DFT results

## VxRh1−xO2 (x = 0.75) (Pmma), random-alloy phase
r²SCAN+U results
remark: The cell didn't keep the structure that is given, since the atoms of one kind of site moved 0.17 Å together, so its values are those of a distorted form
energy of formation: -2.1 eV/atom

## BiO(IO3) (Pca21)
SCAN results
energy of formation: -0.8 eV/atom

## C4N4S3 (P21/m), (10-1) slab
r²SCAN+rVV10 results
surface ionization energy: 6.3 eV

## Ir2Si (Fm-3m)
HSEsol results
volume: 14 Å³/atom

## Rb3NaCd2F9 (P-3m1)
r2SCAN meta-GGA results
resistivity times mean free path along worst axis: 294 ×10⁻¹⁶ Ω m²
spin polarisation of current: -100 %

## PbS2 (P63mc)
rev-vdW-DF2 results
remark: doubtful: it relaxed to a cell whose proportions differ from the given one's by over 8%
density of states within about 0.2 eV of the Fermi level: 0.335 states/eV per atom

## YbMnSb2 (P4/nmm)
r2SCAN meta-GGA results
nearest neighbours (Mn–Sb): 2.75 Å
nearest neighbours (Sb–Sb): 3.05 Å
nearest neighbours (Yb–Sb): 3.23 Å

## Pr2Cr3Co14 (R-3m)
r2SCAN meta-GGA results
energy of formation: 0.2 eV/atom